crystal; space group; case; functional; remark; result
CaGa2P2; #194; P-site Ge (Ge_{P}), in the growth that favours it most; r²SCAN with HSE06 band edges; -; "formation energy (charge 0, Fermi level at VBM) 0.23 eV; formation energy (charge -1, Fermi level at VBM) 0.24 eV"
Hf3O3N2; #8; missing N atom (v_{N}), site 2a at 0.16 0 0.51, in the growth that favours it most; r²SCAN with HSE06 band edges; further charges may be stable; "formation energy (charge +3, Fermi level at VBM) -4.32 eV; formation energy (charge +2, Fermi level at VBM) -2.73 eV; formation energy (charge +1, Fermi level at VBM) -0.61 eV; formation energy (charge 0, Fermi level at VBM) 3.25 eV; formation energy (charge -1, Fermi level at VBM) 7.14 eV; formation energy (charge -2, Fermi level at VBM) 11.35 eV"
BaRh2Ge4S6; Pbca; As on S's site, site 8c at 0.13 0.22 0.88, in the growth that favours it most; r²SCAN with HSE06 band edges; -; formation energy (charge -1, Fermi level at VBM) 1.70 eV
C10H14N8O4S2; #14; missing N atom (v_{N}), site 4e at 0.04 0.16 0.6, in equilibrium with the phases into which the crystal would decompose; r²SCAN+rVV10 with HSE06 band edges; further charges may be stable; "formation energy (charge +1, Fermi level at VBM) 1.24 eV; formation energy (charge 0, Fermi level at VBM) 2.75 eV; formation energy (charge -1, Fermi level at VBM) 5.38 eV"